compound & space group & functional & remark & result \\
\hline
L12 TiAl3 & Pm-3m & PET-MAD-S 1.6 (machine-learned potential) & - & unit-cell volume 62.05 Å³; number of formula units Z 1 \\
InGaSb2 & P3m1 & DFT (LDA) & - & unit-cell volume 123.0 Å³; number of formula units Z 1 \\
intermetallic TiCo$_5$Al$_4$ & P4/mmm & DFT-PBEsol & - & unit-cell volume 116.4 Å³; number of atoms in the cell 10 \\
AgNCS & P2$_1$/m & DFT (LDA) & doubtful: it relaxed to a cell whose proportions differ from the given one's by over 8% & unit-cell volume 137.5 Å³; number of atoms in the cell 8 \\
NaCl-type cadmium(II) telluride & - & DFT (LDA) & - & unit-cell volume (Z = 4) 206.9 Å³; volume per atom 25.87 Å³ \\
yttrium gallium nitride YGaN$_2$ & P4/mmm & LAK & - & unit-cell volume 51.73 Å³; number of formula units Z 1 \\
intermetallic Sr$_6$AgAu$_5$ & Cmmm & DFT-r2SCAN & - & unit-cell volume 668.6 Å³; number of formula units Z 2 \\
InAl$_4$P$_4$As & R3m & DFT-HSE06 & - & unit-cell volume (hexagonal axes) 658.9 Å³; number of atoms in the cell 30 \\
Al$_2$Ga$_3$N$_4$P & Imm2 & AM05 & - & unit-cell volume (20 atoms) 250.0 Å³ \\
Cu$_2$CdGeSeTe$_3$ & Cm & DFT-r2SCAN & - & unit-cell volume (16 atoms) 435.5 Å³; volume per atom 27.22 Å³ \\
Ti$_2$MoC$_2$N & P6$_3$/mmc & DFT-r2SCAN & - & unit-cell volume 118.8 Å³; number of formula units Z 2; volume per atom 9.900 Å³ \\
hafnium zirconium sulfide HfZrS$_2$ & P6$_3$/mmc & DFT-r2SCAN & - & unit-cell volume 141.5 Å³; number of formula units Z 2 \\